Computed values

r2SCAN meta-GGA run on CuNiSc2 in P4/mmm, No. 123 finished: energy above hull (E_hull) = 9 meV atom⁻¹, cohesive energy E_c = 4.51 eV per atom, DOS at the Fermi level = 0.71 per eV per atom, γ_band = 6.64 mJ/(mol K²), ρ = 5.42 g/cm^3
r2SCAN+rVV10 run on ZrTe3 in P2_1/m, No. 11 finished: energy above hull (E_hull) = 0.0 meV atom⁻¹, cohesive energy E_c = 4.20 eV per atom, DOS at the Fermi level = 0.30 per eV per atom, γ_band = 2.80 mJ/(mol K²), ρ = 6.67 g/cm^3, ΔH_f (incl. SOC) = -0.828 eV per atom [measured: density = 6970 kg/m³]
r2SCAN meta-GGA run on SrCr6S8 in R-3 finished: energy above hull (E_hull) = 29 meV atom⁻¹, cohesive energy E_c = 4.22 eV per atom, DOS at the Fermi level = 0.09 per eV per atom, γ_band = 3.0 mJ/(mol K²), ρ = 3.85 g/cm^3
r2SCAN meta-GGA run on Cu4Y3Ge4 in Immm, No. 71 finished: energy above hull (E_hull) = 26 meV atom⁻¹, cohesive energy E_c = 4.61 eV per atom, DOS at the Fermi level = 0.39 per eV per atom, γ_band = 10.2 mJ/(mol K²), ρ = 6.76 g/cm^3
r2SCAN meta-GGA run on Fe8Ti3Si in R3m, No. 160 finished: energy above hull (E_hull) = 126 meV atom⁻¹, cohesive energy E_c = 4.84 eV per atom, DOS at the Fermi level = 0.56 per eV per atom, γ_band = 15.8 mJ/(mol K²), ρ = 6.61 g/cm^3
r2SCAN meta-GGA run on Th5Pb3 in P63/mcm finished: energy above hull (E_hull) = 30 meV atom⁻¹, cohesive energy E_c = 5.16 eV per atom, DOS at the Fermi level = 0.63 per eV per atom, γ_band = 11.92 mJ/(mol K²), ρ = 11.49 g/cm^3, ΔH_f (incl. SOC) = -0.423 eV per atom
r2SCAN meta-GGA run on Ga6PdRh5 in Immm, No. 71 finished: energy above hull (E_hull) = 37 meV atom⁻¹, cohesive energy E_c = 4.71 eV per atom, DOS at the Fermi level = 0.49 per eV per atom, γ_band = 13.9 mJ/(mol K²), ρ = 10.49 g/cm^3
r2SCAN meta-GGA run on Ag3Mg5 in I4/mcm, No. 140 finished: energy above hull (E_hull) = 18 meV atom⁻¹, cohesive energy E_c = 2.30 eV per atom, DOS at the Fermi level = 0.17 per eV per atom, γ_band = 3.28 mJ/(mol K²), ρ = 4.78 g/cm^3